With r²SCAN, we obtain for Ir2Rh4Al3Ga3 in Pmmm (superlattice with 2/2 periodicity) a formation energy of -0.88 eV per atom.
Calculations on anatase TiO2 with r2SCAN+D4 yield a formation energy of -3.38 eV per atom. Experiment gives it a formation enthalpy of -939.7 kJ/mol (anatase, 298 K).
Calculations on CuZnAlSe3 in Cm with MACE-MPA-0 (machine-learned potential) yield a formation energy of -0.62 eV per atom.
Calculations on Sr2CaReO6 in P21/c with r²SCAN yield a formation energy of -2.76 eV per atom.
Calculations on NaGdP2S6 in P-1 with r²SCAN yield a formation energy of -1.08 eV per atom.
With r²SCAN, we obtain for In2SnS in I-42d a formation energy of -0.30 eV per atom.
With r²SCAN, we obtain for Li3MgNiZn3P4 in P-43m a formation energy of -0.55 eV per atom.
With r2SCAN+U, we obtain for BeAl2VO6 in P21/c a formation energy of -3.05 eV per atom.
Calculations on Ho-211 (BaHo2CuO5) with revPBE+D3 yield a formation energy of -2.71 eV per atom.
Calculations on NbO in P4/nmm with r²SCAN yield a formation energy of -1.94 eV per atom. In experiments on NbO (Pm-3m), the formation enthalpy is -418.2 kJ/mol (298 K).
With r²SCAN, we obtain for CuFeSe2 in P-4m2 a formation energy of -0.36 eV per atom.
Calculations on Cs2SnI6 double perovskite with vdW-DF3-opt2 yield a formation energy of -0.94 eV per atom.
With r²SCAN, we obtain for In6GaAsP2Sb4 in Cm a formation energy of -0.26 eV per atom.
Calculations on Sr4TiRuO8 in Cmmm with MACE-MPA-0 (machine-learned potential) yield a formation energy of -2.71 eV per atom.
Calculations on Cs4BiH in C2/c with r2SCAN+rVV10 yield a formation energy of -0.41 eV per atom.
With r²SCAN, we obtain for MnRhPt3 in Cmcm a formation energy of -0.36 eV per atom.